Computed values

When zinc-blende boron antimonide is calculated with PET-OMAD-S (machine-learned potential), the unit cell volume is 142.5 Å³ and the number of atoms in the cell is 8. We ran DFT (r2SCAN) on strontium acetylide [Cmcm] and found that its unit cell volume (Z = 4) is 199.8 Å³. We ran HISS on Hf3Zr2VN6 [P3m1] and found that its unit cell volume is 133.9 Å³, its number of formula units Z is 1 and its volume per atom is 11.15 Å³. We ran r²SCAN+U on LiWP2O7 [C2] and found that its unit cell volume is 249.3 Å³ and its number of formula units Z is 2. When CdBe3F8 [C2/m] is calculated with PET-MAD-S 1.6 (machine-learned potential), the unit cell volume (24 atoms) is 217.2 Å³. We ran DFT-PBE on TaVN2 [P3m1] and found that its unit cell volume is 47.62 Å³, its number of formula units Z is 1 and its volume per atom is 11.90 Å³. We ran SevenNet-l3i5 (machine-learned potential) on BaCaN4 [C2] and found that its unit cell volume is 195.9 Å³ and its number of formula units Z is 2. When C13H22B2N2Zn [P-1] is calculated with r²SCAN+rVV10, the unit cell volume is 695.2 Å³ and the number of formula units Z is 2. When CaAs2O6 [P-31m] is calculated with DFT-PBE, the unit cell volume (Z = 1) is 108.1 Å³ and the volume per atom is 12.01 Å³. When sodium chromate(VI) [R-3] is calculated with DFT (r2SCAN), the unit cell volume (hexagonal axes) is 1881 Å³ and the number of formula units Z is 18. When Ni2PdCuIn2 [P3m1] is calculated with DFT-PBEsol, the unit cell volume is 86.20 Å³ and the number of atoms in the cell is 6. When RbCu2F5 [Pmc2_1] is calculated with DFT (r2SCAN), the unit cell volume is 271.5 Å³ and the number of formula units Z is 2.